Simulation summary

According to r2SCAN+U, Rb<sub>3</sub>K<sub>2</sub>Fe<sub>2</sub>F<sub>9</sub> (rubidium potassium iron fluoride) (C2/c, no. 15) has a total magnetic moment of 0.00 μB per formula unit. At the vdW-DF-cx level, anti-K2NiF4-type K<sub>4</sub>OBr<sub>2</sub> shows a total magnetic moment of 0.00 μB per formula unit. At the r2SCAN level, Rb2V6O13 (C2/m) (remark: another spin order may be lower) shows a total magnetic moment of 6.01 μB per formula unit. According to r2SCAN, Tm<sub>5</sub>Al<sub>2</sub>O<sub>2</sub> (thulium aluminum oxide) (Imma, no. 74) (remark: 4f moments left out) has a total magnetic moment of 0.00 μB per formula unit. According to r2SCAN, Sc<sub>3</sub>BeZn<sub>2</sub>Al<sub>3</sub> intermetallic (C2/m, no. 12) has a total magnetic moment of 0.00 μB per formula unit. According to r2SCAN, Y<sub>5</sub>Pd<sub>2</sub>Al intermetallic (I4/mcm, no. 140) has a total magnetic moment of 0.7 μB per formula unit. At the r2SCAN+U level, NiTiWO<sub>6</sub> (nickel titanium tungsten oxide) (P312, no. 149) shows a total magnetic moment of 0.00 μB per formula unit. At the r2SCAN+rVV10 level, Co<sub>2</sub>FeRuS<sub>5</sub> (cobalt iron ruthenium sulfide) (I-4, no. 82) shows a total magnetic moment of 0.73 μB per formula unit. According to PBEsol, Fe<sub>4</sub>STe<sub>3</sub> (Pmm2, no. 25) (remark: another spin order may be lower) has a total magnetic moment of 4.88 μB per formula unit. At the r2SCAN+rVV10 level, WC-type zirconium monotelluride shows a total magnetic moment of 0.00 μB per formula unit. According to r2SCAN, Mn3As2 (F-43m) has a total magnetic moment of 0.00 μB per formula unit. According to PBEsol, AgCuF<sub>6</sub> (silver copper fluoride) (P312, no. 149) has a total magnetic moment of 0.02 μB per formula unit. At the r2SCAN level, GaTh<sub>2</sub>SiSe<sub>2</sub> (Immm, no. 71) shows a total magnetic moment of 0.00 μB per formula unit. According to r2SCAN, Zr2TiMo4CrN3 (P4/mmm) (remark: the magnetic order is undecided) has a total magnetic moment of 0.00 μB per formula unit. At the r2SCAN level, HfCoSi (hafnium cobalt silicide) (Pnma, no. 62) shows a total magnetic moment of 0.8 μB per formula unit. According to r2SCAN+rVV10, lithium tetrabromogallate (P2<sub>1</sub>/c, no. 14) has a total magnetic moment of 0.00 μB per formula unit.